## Bi4V2O11 (Cm, #8), conduction-band electrons
r2SCAN + spin-orbit coupling results
thermopower at 600 K for a doping level of 1e+18 cm⁻³: -676 μV K⁻¹
thermopower at 600 K for a doping level of 1e+19 cm⁻³: -479 μV K⁻¹
thermopower at 600 K for a doping level of 1e+20 cm⁻³: -286 μV K⁻¹
thermopower at 600 K for a doping level of 1e+21 cm⁻³: -120 μV K⁻¹

## Cr5Al2C3 (R-3m, #166)
r2SCAN results
mass density: 5.36 g/cm³